Computed values

Crystal	Space group	System	Method	Interfacial adhesion work with SrTiO₃(001) computed using r2SCAN+rVV10 [J/m²]
Pt5InTe2	I4/mmm	partner: SrTiO3(001)	r²SCAN+rVV10	0.48